Computed values

* Ba(NO3)Cl (Pnma, no. 62), K atom occupying a Ba lattice site, equilibrated with the crystal's decomposition phases: r²SCAN with HSE06 band edges (remark: further charges may be stable) formation energy with Fermi level at valence band top (charge 0) 1.73 eV, formation energy with Fermi level at valence band top (charge -1) 3.52 eV
* cesium lithium mercury telluride CsLiHgTe2 (I-4m2, no. 119), vacancy on the Cs sublattice, defect formation energy minimized over growth conditions: r²SCAN+rVV10 with HSE06 band edges formation energy with Fermi level at valence band top (charge 0) 1.22 eV, formation energy with Fermi level at valence band top (charge -1) 1.26 eV
* CdIn4As4Se (R3m), interstitial H, in the growth that favours it most: r²SCAN+rVV10 with HSE06 band edges formation energy with Fermi level at valence band top (charge +1) 1.02 eV, formation energy with Fermi level at valence band top (charge 0) 1.45 eV, formation energy with Fermi level at valence band top (charge -1) 2.68 eV
* LiCl·H2O (Cmcm), interstitial H, in the growth that favours it most: r²SCAN with HSE06 band edges formation energy with Fermi level at valence band top (charge +1) -1.41 eV, formation energy with Fermi level at valence band top (charge -1) 6.01 eV
* Cu3SbSe3 (Pnma, no. 62), Cu self-interstitial, defect formation energy minimized over growth conditions: r²SCAN with HSE06 band edges formation energy with Fermi level at valence band top (charge +1) 0.04 eV, formation energy with Fermi level at valence band top (charge -1) 1.94 eV
* antimony trisulfide (Sb2S3) (C2/m, no. 12), S antisite on the Sb site, 4i site at (0.01, 0, 0.29), under the growth conditions most favorable for the defect: r²SCAN+rVV10 with HSE06 band edges (remark: further charges may be stable) formation energy with Fermi level at valence band top (charge +1) 0.75 eV, formation energy with Fermi level at valence band top (charge 0) 1.47 eV, formation energy with Fermi level at valence band top (charge -1) 2.05 eV
* Ba2AsSe3Br (Pnma), N on Se's site, site 8d at 0.21 0.0 0.42, in the growth that favours it most: r²SCAN+rVV10 with HSE06 band edges formation energy with Fermi level at valence band top (charge +1) 3.31 eV, formation energy with Fermi level at valence band top (charge 0) 3.43 eV, formation energy with Fermi level at valence band top (charge -1) 4.37 eV
* BiGeTe3 (P-31m, no. 162), N atom occupying a Te lattice site, defect formation energy minimized over growth conditions: r²SCAN+rVV10 with HSE06 band edges formation energy with Fermi level at valence band top (charge 0) 3.06 eV, formation energy with Fermi level at valence band top (charge -1) 3.07 eV